DFT results

r²SCAN gives Li4Ho3TmS8 (R-3m) a hole mass (in the ab plane) of 2.1 m_e and a hole mass (along c) of 0.45 m_e.

r²SCAN+rVV10 gives EuSc2Te4 (P2/m) a plasma frequency of 0.56 eV, a rms Fermi velocity of 1.77 ×10⁵ m/s, a resistivity times mean free path of 370 ×10⁻¹⁶ Ω m², a lowest plasma frequency of 0.32 eV, a highest plasma frequency of 0.66 eV and a resistivity times mean free path along best axis of 287 ×10⁻¹⁶ Ω m².

r²SCAN+rVV10 predicts that Dy2O2Te(101)/Si(111) has a shortest distance across of 1.72 Å.

r²SCAN+rVV10 predicts that La4SbSe2S (Imma) has a unscreened plasma energy of free electrons of 3.09 eV, a least unscreened plasma energy over polarisations of 3.01 eV, a lowest plasmon of 11.32 eV, a sunlight absorbed by an opaque piece of 55 %, a daylight through a 10 nm film of 65 % and a width of hyperbolic range of 0.00 eV.